DFT results

Task: estimate the PBEsol result for a neutral Au antisite on the Sb site (Au_Sb) in Au4BiIn2Sb in I4/mmm, #139 (supercell of 32 atoms) (remark: doubtful: it relaxed to a cell whose proportions differ from the given one's by over 8%).
Answer: DOS within ~0.4 eV of EF 0.414 states/eV per atom

Task: estimate the r²SCAN+rVV10 shifted to the HSE06 gap result for AlBa2S5Y in Cmc21, #36.
Answer: threshold energy for direct absorption of 1 per micrometer 3.53 eV, calculated onset–gap separation (E_onset − E_gap) 0.51 eV, threshold energy for direct absorption of 10 per micrometer 4.61 eV, 589 nm absorption coefficient due to k-conserving transitions 0.00 per μm and η_max of an ideal 0.5 μm thick solar cell (direct transitions only) 1.4 %